DFT results

Compound & Symmetry & Functional & Remark & Result \\
\hline
scandium aluminum nitride (Sc₃AlN₄) & P2/c, #13 & PET-OMAD-S (machine-learned potential) & - & unit cell volume 167.7 Å³; number of formula units Z 2; volume per atom 10.48 Å³ \\
TaCu₅ intermetallic & P6̄2m, #189 & SevenNet-l3i5 (machine-learned potential) & doubtful: it relaxed to a cell whose proportions differ from the given one's by over 8% & unit cell volume 76.63 Å³; number of atoms in the cell 6 \\
SrZnInGe2 & Imm2 & PET-OMAD-S (machine-learned potential) & - & unit-cell volume (10 atoms) 225.1 Å³ \\
α-quartz SiO₂ & - & PBE & - & unit-cell volume (Z = 3) 117.0 Å³ \\
BaAu₂AgZn₂ intermetallic & C2/m, #12 & PET-OMat-S (machine-learned potential) & - & volume of the conventional unit cell (Z = 2) 274.0 Å³; volume per atom 22.83 Å³ \\
strontium calcium palladium oxide (SrCa₂PdO₅) & Immm, #71 & r²SCAN & - & conventional cell volume (Z = 2) 241.6 Å³ \\
Li7TaO6 & P1 & r²SCAN & - & volume of the conventional unit cell 125.0 Å³; number of formula units Z 1 \\
magnesium beryllium oxide (MgBe₂O₃) & Imm2, #44 & r²SCAN & - & cell volume 99.24 Å³; number of atoms in the cell 12 \\
hafnium nickel silicide (HfNiSi) & P4/nmm, #129 & PET-OMat-S (machine-learned potential) & - & volume of the unit cell (Z = 2) 89.27 Å³ \\
CuAlSeTe & Cc, #9 & r²SCAN & - & cell volume V (16 atoms) 389.9 Å³; volume per atom 24.37 Å³ \\
CoNiZn₂ intermetallic & P4/mmm, #123 & HSE06 & - & unit cell volume 49.91 Å³; number of formula units Z 1 \\
silver lutetium gallium selenide (Ag₂LuGaSe₄) & I4̄, #82 & PET-MAD-S 1.6 (machine-learned potential) & - & cell volume 430.6 Å³; number of formula units Z 2 \\
NaCoSiO₄ & Pnma, #62 & PBE+U & - & unit cell volume (28 atoms) 315.6 Å³ \\
Zn₂AuSbO₆ & P2₁/c, #14 & r2SCAN+rVV10 & - & cell volume (40 atoms) 464.4 Å³; volume per atom 11.61 Å³ \\
yttrium magnesium selenide (Y₂MgSe₄) & Fd3̄m, #227 & HSE06 & - & volume of the conventional unit cell 1573 Å³; number of atoms in the cell 56; volume per atom 28.09 Å³ \\
PbSnSeTe & R3m, #160 & PBEsol & - & unit cell volume (hexagonal axes) 356.4 Å³; number of atoms in the cell 12 \\
TaF₃Cl & Pm3̄m, #221 & PBEsol & - & unit-cell volume (Z = 1) 65.67 Å³; volume per atom 13.13 Å³ \\
indium vanadium oxide (InV₂O₅) & Cmcm, #63 & r2SCAN+U & - & cell volume V 388.2 Å³; number of formula units Z 4 \\
InAl3PSb3 & R3m & PBEsol & - & unit cell volume (hexagonal axes) 670.6 Å³; number of formula units Z 3 \\
lithium calcium nitride (LiCaN) & Pnma, #62 & r²SCAN & - & volume of the conventional unit cell (Z = 4) 169.6 Å³ \\
α-MnAs & P63/mmc & r²SCAN & - & unit cell volume 69.39 Å³; number of atoms in the cell 4 \\
half-Heusler LuPtSb & - & PBEsol & - & volume of the unit cell (Z = 4) 268.6 Å³ \\
beryllium palladium sulfide (Be₂PdS₃) & P4̄m2, #115 & r²SCAN & - & unit cell volume (12 atoms) 190.4 Å³ \\
Cu₂OSe & P6̄m2, #187 & MACE-MPA-0 (machine-learned potential) & - & cell volume V (12 atoms) 190.4 Å³ \\